DFT results

Task: estimate the a learned potential, quasi-harmonic to first order, at constant pressure, on a structure that the potential relaxed and DFT didn't result for Sm2ZnGe2 (P4/mbm).
Answer: MLIP-predicted specific heat at constant pressure at 300 K 124.5 J/(mol K)